DFT results

| crystal | symmetry | case | functional | remark | result | experiment |
|---|---|---|---|---|---|---|
| orthorhombic Hf₄TiAl₃ | Fmmm, orthorhombic | - | r2SCAN | - | density of states within about 0.2 eV of the Fermi energy 0.939 states/eV per atom | - |
| tetragonal RhCu₈ | I4/mmm, tetragonal | - | r²SCAN+rVV10 | - | density of states within about 0.2 eV of the Fermi energy 0.410 states/eV per atom | - |
| Y4RuZn3 | P4/mmm | - | r²SCAN+rVV10 | - | density of states within about 0.2 eV of the Fermi energy 0.735 states/eV per atom | - |
| orthorhombic IrPtSi₂ | Pmc2₁, orthorhombic | - | PBEsol | - | density of states within about 0.2 eV of the Fermi energy 0.143 states/eV per atom; modulus of rigidity (Hill average) 102.6 GPa; VRH Young's modulus 266.2 GPa; Poisson's ratio ν_H in the Hill approximation 0.296; polycrystalline longitudinal elastic wave velocity v_l 5.283 km/s; polycrystalline transverse sound velocity 2.841 km/s | - |
| hexagonal VCoGe | P6₃/mmc, hexagonal | -2.4% biaxial strain in the (0001) plane, other dimensions held | PBEsol | doubtful: the average over energy may be far from the value at the Fermi level itself, and can even change the other way | density of states within about 0.2 eV of the Fermi energy 0.992 states/eV per atom | - |
| orthorhombic Hf₃C | Immm, orthorhombic | - | PBEsol | - | density of states within about 0.2 eV of the Fermi energy 0.821 states/eV per atom; average Fermi velocity 2.974 10⁵ m/s | - |
| tetragonal YHf₄Co₅ | P4/mmm, tetragonal | - | LDA | - | density of states within about 0.2 eV of the Fermi energy 0.937 states/eV per atom | - |
| hexagonal Y₂Ni₂Te | P6̄m2, hexagonal | +2% biaxial strain in the (0001) plane, other dimensions held | HSE06 | - | density of states within about 0.2 eV of the Fermi energy 0.598 states/eV per atom; E_strain 8.737 meV/atom; average in-plane normal stress (+ tensile, − compressive) 3.355 GPa | - |
| CaAg2GeS4 | I-42m | - | PBEsol | - | density of states within about 0.2 eV of the Fermi energy 0.015 states/eV per atom | - |
| rhombohedral Al₂B₂N₃As | R3m, rhombohedral | - | PBEsol | - | density of states within about 0.2 eV of the Fermi energy 0.084 states/eV per atom | - |
| tetragonal Ni₂CuSn | P4/mmm, tetragonal | - | revTPSS | - | density of states within about 0.2 eV of the Fermi energy 0.544 states/eV per atom; average Fermi velocity 4.657 10⁵ m/s | - |
| BaSr2GaO | P4/mmm | - | revTPSS | - | density of states within about 0.2 eV of the Fermi energy 0.808 states/eV per atom | - |
| orthorhombic Ni₃Fe | Pmmn, orthorhombic | -3% biaxial strain in the (001) plane, other dimensions held | r2SCAN | - | density of states within about 0.2 eV of the Fermi energy 0.631 states/eV per atom; spin polarization near the Fermi level -60.35 %; maximum atom-resolved spin moment 2.979 Bohr magnetons | unstrained Ni3Fe (phase not stated): ordered moment 2.97 μB (for Fe, ordered alloy, order about 0.9 assumed, neutron diffraction) |
| hexagonal IrGe | P6₃mc, hexagonal | - | PBEsol | - | density of states within about 0.2 eV of the Fermi energy 0.555 states/eV per atom; average Fermi velocity 5.608 10⁵ m/s; energy difference ΔE with respect to the Pnma phase 644.1 meV/atom | - |
| rhombohedral perovskite LaCuO₃ | - | +1% biaxial strain in the (0001) plane | PBEsol | - | density of states within about 0.2 eV of the Fermi energy 0.271 states/eV per atom; E_strain 1.607 meV/atom; average in-plane normal stress (+ tensile, − compressive) 2.619 GPa | - |
| NbRhAl2 | - | (110) film, about 8 Å thick (on the ordered crystal's own axes), with Ru for the outermost Al | HISS | - | density of states within about 0.2 eV of the Fermi energy 0.525 states/eV per atom | - |